Crystal; Symmetry; Case; Method; Remark; Result; experimental value
tetragonal perovskite SrZrO3; -; lanthanum on the strontium site (La_Sr), in the growth that favours it most; r2SCAN with HSE06 band edges; "further charges may be stable; The perfect crystal gains by a distortion that a defect or a carrier set off in another calculation, so it is probably unstable at 0 K, and these numbers are for the undistorted form"; defect formation energy E^f for a mid-gap Fermi level -1.81 eV; -
Ba2SiTe2S2; P21/m; -; r2SCAN+rVV10; -; "rms displacement u_rms of Ba along [100] at T = 298 K 0.127 Å; rms vibrational amplitude of Ba in the b direction at 298 K 0.116 Å; 298 K rms displacement ⟨u_c²⟩^(1/2) of barium atoms 0.108 Å; rms displacement u_rms of Si along [100] at T = 298 K 0.106 Å; rms vibrational amplitude of Si in the b direction at 298 K 0.102 Å; 298 K rms displacement ⟨u_c²⟩^(1/2) of silicon atoms 0.108 Å"; -
Li2HfBr6; P-31m; -; r2SCAN+rVV10; -; E_f -1.67 eV per atom; -
Pu2Cl2F3; C2/m; -; r2SCAN+U; -; largest sphere-integrated spin magnetic moment 4.79 Bohr magnetons; -
Ba2ZnGeN; P21/m; -; r2SCAN+rVV10; -; "plasma energy ħω_p 2.29 eV; v_F,rms 4.01 ×10⁵ m/s; ρλ 46.3 ×10⁻¹⁶ Ω m²; plasma frequency along the direction where it is lowest 0.61 eV; maximum plasma frequency 3.83 eV; resistivity–mean free path product along the best axis 18.5 ×10⁻¹⁶ Ω m²"; -
TlInCd2F4Cl2; I4mm; -; r2SCAN+rVV10; -; "m_h* (harmonic average over directions) 0.824 m₀; G_Hill 12.23 GPa; Young's modulus E in the Hill approximation 33.82 GPa; highest zone-center phonon frequency of the computed cell 426.7 cm⁻¹; Hill-averaged Poisson ratio 0.383; polycrystalline longitudinal sound velocity 3.419 km/s"; -
amorphous Sb59Sn6Se35; -; -; r2SCAN+rVV10; a learned potential made the glass; "mass per unit volume 5.754 g cm⁻³; Young's modulus (Y) 26.215 GPa; average CN 2.903; average distance between bonded atoms 2.789 Å; formation energy per atom (E_form) -0.060 eV per atom"; -
TiVAl6; P4/mmm; -; DFT-r2SCAN; -; "average QTAIM atomic volume of Ti 12.0 Å^3; average QTAIM atomic volume of V 14.7 Å^3; average QTAIM atomic volume of Al 15.6 Å^3"; -
CsCdIrCl6; P312; -; HSEsol; -; calculated smallest valence-to-conduction band gap at the same k-point 3.888 eV; -
Mg2Pt3Ga2; R-3m; -; DFT-r2SCAN; -; "unscreened plasma energy of the conduction electrons 5.49 eV; minimum unscreened plasma energy over polarizations 1.84 eV; lowest plasmon frequency 16.69 eV; plasmonic figure of merit −ε′/ε″ at 633 nm 0.19; solar energy absorption of an opaque layer 39 %; fraction of daylight transmitted by a 10-nm-thick film 26 %"; -
FeIr; P63/mmc; -; DFT-r2SCAN; -; E_f -0.12 eV per atom; -
Co3Al2Si; P4/mmm; (110) facet, 3.9 Å film; DFT-r2SCAN; -; γ_surf 2.07 J m⁻²; -
C30H30N4O8; P-1; -; r2SCAN + SOC; -; "spin splitting of the valence band 0.00 meV; linear-in-k valence-band spin-splitting parameter 0.00 eV Å; CB spin splitting 0.00 meV; coefficient α of the linear-in-k spin splitting in the conduction band 0.00 eV Å"; -
P63mc GaN(10-10) on I4/mmm SrO2(001); -; -; r2SCAN+rVV10 with HSE06 band edges; -; "valence band offset ΔE_v (positive if lower in the substrate) 1.13 eV; conduction band offset ΔE_c (positive if lower in the substrate) -0.375 eV"; -
Ag; Cm; no spin; r2SCAN+rVV10; -; "crystal density 10.19 g cm⁻³; cohesion energy 3.11 eV per atom; DOS at the Fermi level 0.241 per eV per atom"; Ag (Fm-3m): density 10.49 g/cm³ (at STP), cohesive energy 68 kcal/mol (at 0 K)
TiPt9Zn2; P4/mmm; -; DFT-r2SCAN; -; DOS at the Fermi level 0.77 per eV per atom; -
Y3MgCu2; P4/mmm; -; DFT-r2SCAN; -; DOS at the Fermi level 0.62 per eV per atom; -
Mg3Ni2Rh; P-3m1; -; DFT-r2SCAN; -; "number of electrons in occupied 3d states per Ni atom 9.1; normalized first moment of the occupied Ni 3d projected density of states about E_F -1.44 eV; number of electrons in occupied 4d states per Rh atom 9.0; normalized first moment of the occupied Rh 4d projected density of states about E_F -2.12 eV"; -
NaGaGe; P63/mmc; -; SevenNet-l3i5 (machine-learned potential); -; "G_Hill 12.14 GPa; Young's modulus E in the Hill approximation 32.21 GPa; C11 79.97 GPa; C12 36.54 GPa; C13 13.68 GPa; C33 31.64 GPa"; -
Fm-3m CaS(100) on I-4 ZnIn2Se4(100); -; -; r2SCAN+rVV10 with HSE06 band edges; -; "valence band offset ΔE_v (positive if lower in the substrate) 1.01 eV; conduction band offset ΔE_c (positive if lower in the substrate) 2.59 eV"; -
Ni3Sb2Se2; C2/m; 121Sb Mössbauer spectrum; DFT-r2SCAN; -; ⟨δ⟩ relative to InSb -2.62 mm/s; -
P-4m2 CdZnTe2(112) [zincblende (110)] on Immm Rb2PtS2(011); -; -; r2SCAN+rVV10 with HSE06 band edges; -; "valence band offset ΔE_v (positive if lower in the substrate) 0.602 eV; conduction band offset ΔE_c (positive if lower in the substrate) -0.279 eV"; -
K3Na2TlCl6; C2/m; -; r2SCAN+rVV10; -; "energy above the convex hull 34 meV/atom; cohesion energy 3.30 eV per atom; crystal density 2.89 g cm⁻³; heat of formation with spin-orbit effects included -2.014 eV per atom"; -
Cs3Tl2I2Br5; I4/mmm; -; DFT-HSE06; -; calculated SOC-corrected band gap 0.00 eV; -